compound	symmetry	system	theory	result
Al1 S4 W1	Cmmm, No. 65	shear strain of +3.6% between the [100] and [001] directions	MACE-MPA-0 (machine-learned potential)	energy relative to the unstrained cell 4.287 meV/atom; shear stress 1.988 GPa
Mo5 Nb2 Ta1	I4/mmm, No. 139	under biaxial strain of -0.5% in the (001) plane	PET-OMat-S (machine-learned potential)	energy relative to the unstrained cell 1.039 meV/atom; mean in-plane stress, positive in tension -2.019 GPa
wurtzite aluminum antimonide	-	under biaxial strain of -0.75% in the (0001) plane	PET-MAD-S 1.6 (machine-learned potential)	energy relative to the unstrained cell 1.228 meV/atom; mean in-plane stress, positive in tension -0.894 GPa
ordered CaS$_{0.5}$Se$_{0.5}$	R$\bar{3}$m, No. 166	under biaxial strain of -0.75% in the (0001) plane	DFT-PBEsol	energy relative to the unstrained cell 0.995 meV/atom; mean in-plane stress, positive in tension -0.814 GPa
RaMgPH	P3m1	-0.5% biaxial strain in the (0001) plane	r2SCAN+D3(BJ)	energy relative to the unstrained cell 0.415 meV/atom; mean in-plane stress, positive in tension -0.590 GPa
Ge1 In2 Te1	I$\bar{4}$2d, No. 122	under biaxial strain of +1.6% in the (001) plane	DFT-r2SCAN	energy relative to the unstrained cell 3.044 meV/atom; mean in-plane stress, positive in tension 0.912 GPa
ZnWO$_4$ (zinc tungstate)	P2/c, No. 13	under biaxial strain of -1% in the (010) plane	DFT-PBEsol	energy relative to the unstrained cell 1.926 meV/atom; mean in-plane stress, positive in tension -2.598 GPa
Bi1 C3 Lu1 N6	R3, No. 146	under biaxial strain of -1% in the (0001) plane	PET-OMat-S (machine-learned potential)	energy relative to the unstrained cell 0.780 meV/atom; mean in-plane stress, positive in tension -0.766 GPa
Mo1 Se1 Te1	R3m, No. 160	under biaxial strain of -1.5% in the (0001) plane	rev-vdW-DF2	energy relative to the unstrained cell 6.145 meV/atom; mean in-plane stress, positive in tension -2.778 GPa
ordered Si$_{0.5}$Ge$_{0.125}$Sn$_{0.375}$	Cmm2, No. 35	under biaxial strain of +1.5% in the (001) plane	DFT-HSE06	energy relative to the unstrained cell 4.251 meV/atom; mean in-plane stress, positive in tension 1.767 GPa
TeO$_2$ (tellurium dioxide)	Fdd2, No. 43	shear strain of +4.5% between the [100] and [010] directions	DFT-r2SCAN	energy relative to the unstrained cell 11.06 meV/atom; shear stress 4.957 GPa
scheelite-type barium molybdate	I4$_1$/a, No. 88	+0.8% [100] uniaxial strain	DFT-r2SCAN	energy relative to the unstrained cell 0.171 meV/atom; uniaxial stress, positive in tension 0.412 GPa
3R-gallium(II) selenide	-	shear strain of +1.5% between the [11$\bar{2}$0] and [1$\bar{1}$00] directions	r2SCAN+D3(BJ)	energy relative to the unstrained cell 0.670 meV/atom; shear stress 0.584 GPa
ordered Ba$_{0.25}$Sr$_{0.75}$O	Pm$\bar{3}$m, No. 221	under biaxial strain of +1% in the (001) plane	SevenNet-0 (machine-learned potential)	energy relative to the unstrained cell 1.671 meV/atom; mean in-plane stress, positive in tension 1.382 GPa
SrInClBr2	P21/m	+1.2% biaxial strain in the (001) plane	DFT-r2SCAN	energy relative to the unstrained cell 0.770 meV/atom; mean in-plane stress, positive in tension 0.295 GPa
V3C2N	Immm	+1.5% biaxial strain in the (001) plane, other dimensions held	MACE-MPA-0 (machine-learned potential)	energy relative to the unstrained cell 8.964 meV/atom; mean in-plane stress, positive in tension 10.29 GPa
Pt8NiPd	P4/m	+1.6% biaxial strain in the (001) plane, other dimensions held	EAM (force field)	energy relative to the unstrained cell 13.22 meV/atom; mean in-plane stress, positive in tension 8.687 GPa
CsCl-type rhodium aluminide	-	under biaxial strain of +0.75% in the (001) plane	MACE-MPA-0 (machine-learned potential)	energy relative to the unstrained cell 1.548 meV/atom; mean in-plane stress, positive in tension 2.435 GPa
C1 Si7	P$\bar{4}$m2, No. 115	under biaxial strain of -2.4% in the (110) plane	Tersoff (force field)	energy relative to the unstrained cell 11.38 meV/atom; mean in-plane stress, positive in tension -4.480 GPa
ordered Ba$_{0.5}$Sr$_{0.5}$Se$_{0.75}$Te$_{0.25}$	Pmmm, No. 47	under biaxial strain of -2% in the (001) plane	SevenNet-0 (machine-learned potential)	energy relative to the unstrained cell 6.411 meV/atom; mean in-plane stress, positive in tension -1.449 GPa
ordered Hg$_{0.25}$Zn$_{0.75}$Se$_{0.5}$Te$_{0.5}$	R3m, No. 160	-1% [1$\bar{1}$00] uniaxial strain	r2SCAN+D3(BJ)	energy relative to the unstrained cell 0.490 meV/atom; uniaxial stress, positive in tension -0.577 GPa
SnSi2	I41/amd	-1.5% biaxial strain in the (001) plane	PET-OMat-S (machine-learned potential)	energy relative to the unstrained cell 3.924 meV/atom; mean in-plane stress, positive in tension -1.697 GPa
ordered Sn$_{0.125}$Si$_{0.875}$	P$\bar{4}$m2, No. 115	under biaxial strain of +0.5% in the (001) plane	DFT-PBEsol	energy relative to the unstrained cell 0.468 meV/atom; mean in-plane stress, positive in tension 0.729 GPa
As1 O8 Sc2 V1	I$\bar{4}$, No. 82	[001] axis strained by +2%, remaining dimensions unchanged	DFT-r2SCAN	energy relative to the unstrained cell 2.523 meV/atom; uniaxial stress, positive in tension 4.337 GPa